In3Rh4Nb (space group #139) by r²SCAN => nearest-neighbour bond length d(Nb–Rh) 2.73 angstrom, nearest-neighbour bond length d(Rh–In) 2.73 angstrom
α-gallium mononitride, defect pair of aluminum replacing gallium and a native gallium interstitial by HSE (remark: the host may rearrange around Al_Ga–Ga_i(+1)) => metastable trap level E_t − E_v (+2/+1) 2.00 eV, metastable trap depth E_c − E_t (+2/+1) 1.19 eV
CaRuSiSe5 (space group Pc) by r²SCAN => volume 24.4 Å³ per atom
Ag2HgGeSe3S (space group Cm) by r²SCAN+rVV10 => ΔE(VB1–VB2) 0.09 eV
rutile SnO2 (space group P42/mnm), N on O's site next to N on O's site by HSE => metastable trap level E_t − E_v (+2/+1) 2.17 eV, metastable trap depth E_c − E_t (+2/+1) 0.67 eV, metastable trap level E_t − E_v (+1/0) 1.75 eV, metastable trap depth E_c − E_t (+1/0) 1.09 eV
Ba2RuTlO6 (space group Fm-3m) by rSCAN (remark: not the ground state; doubtful: the gap is so narrow that the bands may be inverted) => effective mass of electrons 0.23 m₀
Au6SrBa2 (space group #191), (10-10) surface plane, 21.4 Å film by HSE => density of states within about 0.2 eV of the Fermi energy 0.261 states/eV per atom
Ni4CuZn3 (space group R-3m) by r²SCAN => D(E_F) 0.50 per eV per atom
Mg2Sr6P (space group #14) by r²SCAN => phosphorus 3p occupation number per atom 5.0, phosphorus 3p band centre (filled states only, Fermi level at zero) -2.38 eV
AgK5I4 (space group #139) by r²SCAN+rVV10 => calculated lowest direct energy gap with spin–orbit effects 2.20 eV
SnCr2KO8 (space group #1) by HSE => calculated direct band gap 1.87 eV, calculated E_g (with SOC) 1.84 eV
V3O4F2 (space group #31) by classical Monte Carlo in a field (on HSE06's couplings and r²SCAN+U's moments) => peak isothermal entropy change per unit volume in a 5 T field 37 mJ/(cm³ K), peak specific magnetic entropy change (ΔB = 5 T) 8.2 J/(kg K)
Al3TiZr4 (space group #51) by r²SCAN => D(E_F) 0.55 per eV per atom
BeBi2O4 (space group #70), (1 1 1) surface plane by r²SCAN => surface ionisation energy 4.34 eV
VW14Mo (space group Cmmm) by r²SCAN => vanadium 3d occupation number per atom 3.8, vanadium 3d band centre (filled states only, Fermi level at zero) -1.99 eV, tungsten 5d occupation number per atom 4.9, tungsten 5d band centre (filled states only, Fermi level at zero) -3.14 eV, molybdenum 4d occupation number per atom 5.2, molybdenum 4d band centre (filled states only, Fermi level at zero) -3.08 eV
Al3B2As5 (space group #119) by r²SCAN => calculated minimum direct band gap 0.845 eV
Ni4CaO6 (space group #63) by r²SCAN => magnetic moment 0.00 μB/atom
Rh4MgGe6 (space group #121) by r²SCAN => Bader volume averaged over Mg sites 6.7 Å3, Bader volume averaged over Rh sites 19.0 Å3, Bader volume averaged over Ge sites 17.5 Å3
xenotime terbium(III) phosphate by r²SCAN0 (remark: 4f levels left out) => calculated E_g 9.08 eV
AuAgRb4As2 (space group #12) by r²SCAN + SOC => spin-splitting energy ΔE (VB) 0.00 meV, spin-splitting parameter α of the valence band 0.00 eV Å, conduction-band spin splitting 0.00 meV, linear spin-splitting coefficient of the conduction band 0.00 eV Å
Au4SrAs2 (space group #136) by r²SCAN => density of states at the Fermi energy including spin-orbit interaction 0.30 per eV per atom
NiCr3 (space group #223) by MEAM (force field) => bulk modulus B 197 GPa
ZrSrBaS4 (space group #11) by EV93 => reciprocal of the direction-averaged inverse hole effective mass 1.596 m₀
glassy Sn–Zn–Si–O (23.5 at.% Sn, 8.3 at.% Zn, 4.3 at.% Si and 63.9 at.% O) by r²SCAN+rVV10 (remark: a learned potential made the glass) => material density 5.928 g/cc, Young's modulus 117.957 GPa, cation coordination number (mean) 5.327, mean bond length ⟨d⟩ 2.014 angstrom, E_form -1.866 eV per atom
Zn17Al2 (space group R-3m) by r²SCAN => spectral reflectance R(λ) at 450 nm 84 %, spectral reflectance R(λ) at 550 nm 84 %, spectral reflectance R(λ) at 633 nm 83 %, spectral reflectance R(λ) at 650 nm 83 %
Cs2KYBr6 (space group Fm-3m), +3.6% biaxial strain in the (001) plane, other dimensions held by HSE => effective mass of electrons 0.39 m₀
YMnAu4 (space group P4/mmm) by r²SCAN => max. atomic-sphere spin moment m_s 4.27 Bohr magnetons
Ru3Zr3Ge2B (space group #189) by r²SCAN => reflectance trough wavelength 460 nm, reflectance R(λ_dip) 50 %
Sn2Au2La (space group #11) by TPSS (remark: doubtful) => density of states within about 0.2 eV of the Fermi energy 0.367 states/eV per atom
AlInBa (space group #12) by r²SCAN => stiffness coefficient c44 33.1 GPa, stiffness coefficient c55 18.2 GPa, stiffness coefficient c66 36.1 GPa, stiffness coefficient c15 6.4 GPa, stiffness coefficient c25 -1.0 GPa, stiffness coefficient c35 7.5 GPa
Y2RuIrGe2 (space group Pmc21) by r²SCAN => ε″ (interband, 3 eV) 14, ε″ (interband, 5 eV) 9.5
Al2(SeO4)3 (space group R-3) by r²SCAN => effective mass of electrons in the (001) plane 0.62 m₀, c-axis electron effective mass 0.66 m₀